DFT (r2SCAN) run on ScZrTiOs3 in P3m1 finished: conventional cell volume = 96.90 Å³, number of formula units Z = 1